Computed values

PBEsol+D3 run on KRbNaInF6 [#216] (remark: doubtful: the cell and its end members may not have kept one structure) finished: E_mix (ref. Rb2NaInF6 and K2NaInF6, both Fm-3m) = 0.958 meV/atom